Computed values

Co on Cu's site in Cu2CdGeSe4 (Pmn21) was studied in r2SCAN with HSE06 band edges, where its number of unpaired electrons (q = +1) equals 3 and its number of unpaired electrons (q = 0) equals 2.

A H monovacancy (V_H) in CsMgH₃ (R-3m, #166) (Wyckoff position 18h (0.14, 0.86, 0.56)) was studied in r2SCAN with HSE06 band edges (remark: further charges may be stable), where its number of unpaired electrons (q = +1) equals 0.00 and its number of unpaired electrons (q = 0) equals 1.

Within r2SCAN with HSE06 band edges, Nb replacing Ti (Nb_Ti) in Ca₃Ti₂O₇ (Cmc2₁, #36) (remark: further charges may be stable) is found to have a number of unpaired electrons (q = +1) of 0.00 and a number of unpaired electrons (q = 0) of 1.

F replacing O (F_O) in Nd₂Ti₂O₅S₂ (I4/mmm, #139) (8g site at (0, 0.5, 0.1)) was studied in r2SCAN with HSE06 band edges (remark: further charges may be stable), where its number of unpaired electrons (q = +1) equals 0.00 and its number of unpaired electrons (q = 0) equals 1.

Within r2SCAN with HSE06 band edges, Cl replacing F (Cl_F) in CaF₂ (Pnma, #62) (Wyckoff 4c, x = 0.48, y = 0.25, z = 0.84) (remark: further charges may be stable) is found to have a number of unpaired electrons (q = +3) of 1, a number of unpaired electrons (q = +2) of 0.00, a number of unpaired electrons (q = +1) of 1 and a number of unpaired electrons (q = 0) of 0.00.

Within r2SCAN with HSE06 band edges, a native S interstitial (Sᵢ) in ordered Hg₀.₅Zn₀.₅S (Pmn2₁, #31) is found to have a number of unpaired electrons (q = +2) of 0.00, a number of unpaired electrons (q = +1) of 1 and a number of unpaired electrons (q = 0) of 0.00.

Within r2SCAN with HSE06 band edges, O on P's site in MgSiAsP (Cc) is found to have a number of unpaired electrons (q = +1) of 0.00, a number of unpaired electrons (q = 0) of 1 and a number of unpaired electrons (q = -1) of 0.00.

An In monovacancy (V_In) in CaIn₂S₄ (Cccm, #66) was studied in r2SCAN with HSE06 band edges, where its number of unpaired electrons (q = +3) equals 0.00, its number of unpaired electrons (q = +2) equals 1, its number of unpaired electrons (q = +1) equals 0.00, its number of unpaired electrons (q = -1) equals 0.00, its number of unpaired electrons (q = -2) equals 1 and its number of unpaired electrons (q = -3) equals 0.00.